First-principles data

Q: What does PBEsol give for Ca3MnO4 in P4/mmm (remark: not the ground state)?
A: The total magnetic moment per formula unit is 5.00 μB.

Q: What does vdW-DF3-opt2 give for pyrochlore KO6Os2?
A: The total magnetic moment per formula unit is 0.00 μB.

Q: What does r2SCAN+U give for FeH6N2O4P in P2_1/c?
A: The total magnetic moment per formula unit is 0.00 μB.

Q: What does r2SCAN give for Gd8O24V7 in P-1?
A: The total magnetic moment per formula unit is 45.00 μB.

Q: What does LDA give for Al2CoRh in P4/mmm?
A: The total magnetic moment per formula unit is 0.04 μB.

Task: estimate the HSE06 result for Li11GaMo6O24 in P1.
Answer: total magnetic moment per formula unit 0.00 μB

Q: What does r2SCAN+rVV10 give for Be2N2Zn in I4/mmm?
A: The total magnetic moment per formula unit is 0.00 μB.

Task: estimate the PBE result for Cr2(SO4)3 in R-3 (remark: in its own antiferromagnetic order).
Answer: total magnetic moment per formula unit 0.00 μB

Q: What does r2SCAN+D4 give for Li2C2O2N8·4H2O in P-1?
A: The total magnetic moment per formula unit is 0.00 μB.

Task: estimate the r2SCAN+rVV10 result for PtSnZn in F-43m.
Answer: total magnetic moment per formula unit 0.00 μB

Task: estimate the r2SCAN+rVV10 result for As2Be2SiTe in I-4m2.
Answer: total magnetic moment per formula unit 0.00 μB

Q: What does r2SCAN give for AsIn8Sb7 in F-43m?
A: The total magnetic moment per formula unit is 0.00 μB.

Q: What does r2SCAN+rVV10 give for Nb9O21(AsO4) in C2?
A: The total magnetic moment per formula unit is 0.00 μB.

Q: What does r2SCAN give for Co2CuNi4 in R-3m (remark: the magnetic order is undecided)?
A: The total magnetic moment per formula unit is 6.48 μB.

Task: estimate the r2SCAN result for Zn3WO6 in R3.
Answer: total magnetic moment per formula unit 0.00 μB

Q: What does r2SCAN+U give for O13Ti8 in R-3?
A: The total magnetic moment per formula unit is 0.00 μB.